formula & space group & theory & result \\
\hline
CuGeAl2S5 & P3m1, trigonal & LDA & unit cell volume 150.8 Å³; number of formula units Z 1 \\
ThRu2 & Fd-3m, cubic & PBE & unit cell volume 451.0 Å³; number of atoms in the cell 24 \\
Li2SiCl6 & P-31m, trigonal & r2SCAN+rVV10 & unit cell volume 170.5 Å³; number of atoms in the cell 9 \\
Au3CuSn4 & C2/m, monoclinic & PBE & unit cell volume 363.2 Å³; number of formula units Z 2; volume per atom 22.70 Å³ \\
HgAsAlSeTe3 & P1, triclinic & PET-OMAD-S (machine-learned potential) & unit cell volume (Z = 1) 209.5 Å³ \\
HfSiO4 & Cmmm, orthorhombic & vdW-DF-cx & unit cell volume 123.1 Å³; number of formula units Z 2; volume per atom 10.25 Å³ \\
Cu2SiS3 & Imm2, orthorhombic & PBEsol & unit cell volume 204.9 Å³; number of formula units Z 2 \\
Ta5Mo4Ni & P4/mmm, tetragonal & r2SCAN+rVV10 & unit cell volume 160.7 Å³; number of atoms in the cell 10; volume per atom 16.07 Å³ \\
Lu2InGaN4 & Amm2, orthorhombic & r2SCAN+D3(BJ)-ATM & unit cell volume 238.3 Å³; number of formula units Z 2 \\
MgSiO3 ilmenite & - & LDA & unit cell volume (hexagonal axes, 30 atoms) 258.4 Å³ \\
InGa7As8 & F-43m, cubic & r²SCAN & unit cell volume 1500 Å³; number of formula units Z 4 \\
MoPd2Si3 & Pmc21, orthorhombic & r²SCAN & unit cell volume (12 atoms) 175.1 Å³ \\